Calculated properties

1. NiWO3F2 (Cmcm): DFT (r2SCAN) total magnetic moment 0.00 μB per formula unit
2. YFeSi2 (Cmcm): DFT (r2SCAN) magnetic moment 0.00 μB/formula unit
3. InSn4 (P6/mmm): DFT (r2SCAN) magnetic moment per formula unit 0.00 μB
4. tetragonal Mn2Co4In3Ga3 (I4/mmm): DFT (r2SCAN) (remark: another spin order may be lower) total magnetic moment 10.2 μB per formula unit
5. orthorhombic VHf2NbO8 (Cmm2): TPSS (remark: another spin order may be lower) total magnetic moment 2.00 μB per formula unit
6. trigonal Ga2SeS (P-3m1): HSE06+D3 magnetic moment 0.00 μB/formula unit
7. tetragonal YBiTe (P4/nmm): r2SCAN+rVV10 total spin moment 0.00 μB/formula unit
8. orthorhombic ZnTeO3 (Pnma): DFT (r2SCAN) magnetic moment per formula unit 0.00 μB
9. HfTi2VO8 (P-1): hybrid DFT (HSE06) (remark: another spin order may be lower) net magnetic moment 1.00 μB per formula unit
10. Y2Ti3O9 (Pnma): hybrid DFT (HSE06) total magnetic moment per formula unit 0.00 μB
11. BaAcSiO3N (Pnma): SCAN total spin moment 0.00 μB per formula unit
12. LiSrP (P63/mmc): DFT (r2SCAN) total spin moment 0.00 μB per formula unit
13. orthorhombic BaSrSiO4 (Pnma): DFT (r2SCAN) total magnetic moment 0.00 μB/formula unit
14. triclinic V9O17 (P-1): r2SCAN+U (remark: the magnetic order is undecided) magnetic moment 11.00 μB per formula unit
15. trigonal Li7Y3Ag2P6 (P31m): DFT (r2SCAN) magnetic moment per formula unit 0.00 μB
16. monoclinic Sc4Zr5W2C8 (C2/m): DFT (r2SCAN) (remark: the magnetic order is undecided) total magnetic moment per formula unit 0.88 μB
17. LiLaTl (P-62m): DFT (r2SCAN) total spin moment per formula unit 0.00 μB
18. NaNiBi (Pnma): DFT (r2SCAN) total magnetic moment per formula unit 0.00 μB
19. tetragonal PmAg5Zn (P42/mmc): DFT (r2SCAN) (remark: 4f moments left out) total magnetic moment 0.00 μB/formula unit
20. monoclinic Mg2Co10As3P (C2): hybrid DFT (HSE06) (remark: doubtful: it relaxed to a cell whose proportions differ from the given one's by over 8%; another spin order may be lower) magnetic moment 18.00 μB/formula unit
21. Sc13Hf2 (P-1): DFT (r2SCAN) net moment 0.00 μB/formula unit
22. cubic LiZr3Pd2N (Fd-3m): DFT-PBEsol net moment 0.00 μB/formula unit
23. hexagonal MoW6Co (P-6m2): DFT (r2SCAN) (remark: another spin order may be lower) magnetic moment 1.55 μB per formula unit
24. Mn2CoAl (Fm-3m): DFT (r2SCAN) magnetic moment 8.3 μB per formula unit
25. CaZr5C3 (P-3m1): DFT (r2SCAN) (remark: the magnetic order is undecided) net magnetic moment 0.23 μB per formula unit
26. tetragonal U3Si2B2 (I4/mmm): PBEsol+SOC (remark: another spin order may be lower) total spin moment 0.75 μB/formula unit
27. Fe6GeTe6S2 (C222): DFT (r2SCAN) (remark: the magnetic order is undecided) net magnetic moment 0.00 μB/formula unit
28. monoclinic TlCu4Mg7Al4Se16 (P2): DFT (r2SCAN) magnetic moment 0.00 μB/formula unit
29. orthorhombic Ag2Se (Pnma): r2SCAN+rVV10 total spin moment 0.00 μB per formula unit
30. orthorhombic LiNiPO4 (Cmcm): hybrid DFT (HSE06) magnetic moment 0.00 μB per formula unit
31. rhombohedral Nd3HoO6 (R-3): DFT (r2SCAN) (remark: 4f moments left out) total spin moment per formula unit 0.00 μB
32. orthorhombic ScZr5ZnSb (Immm): DFT (r2SCAN) magnetic moment per formula unit 0.00 μB